Calculated properties

Within rev-vdW-DF2, Ge3PbSe6 in Pm is found to have a volume of the conventional unit cell of 238.3 Å³, a number of atoms in the cell of 10 and a volume per atom of 23.83 Å³.

Within r2SCAN+D3(BJ), Al4AsPSb2 in Pmm2 is found to have a volume of the conventional unit cell (8 atoms) of 199.8 Å³ and a volume per atom of 24.98 Å³.

Ga3Re in P4_2/mnm was studied in DFT-PBE, where its volume of the conventional unit cell equals 303.4 Å³ and its number of atoms in the cell equals 16.

BaCaHfO6Sn in I-4 was studied in DFT-PBEsol, where its volume of the conventional unit cell equals 269.2 Å³ and its number of formula units Z equals 2.

InGaPAs in Cm was studied in MACE-MPA-0+D3(BJ) (machine-learned potential), where its volume of the conventional unit cell equals 585.1 Å³ and its number of formula units Z equals 6.

Within DFT (r2SCAN), RuCu2Al3 in P-3m1 is found to have a volume of the conventional unit cell of 78.16 Å³ and a number of formula units Z of 1.

TiSe in P63/mmc was studied in DFT (r2SCAN), where its volume of the conventional unit cell (16 atoms) equals 275.7 Å³.

AlGaMgO4 in R3m was studied in MACE-MPA-0 (machine-learned potential), where its volume of the conventional unit cell (hexagonal axes, 21 atoms) equals 223.4 Å³.